Simulation summary

Sc3TiN4 (space group Pm-3m), spin-orbit: if heavy; phonons alone in r2SCAN, at 300 K; phonon-limited electrical resistivity at 300 K (r2SCAN, including any spin-orbit correction) 27.38 μΩ·cm; electronic mean free path ℓ at T = 300 K from r²SCAN, with any spin–orbit coupling correction included 6.7 nm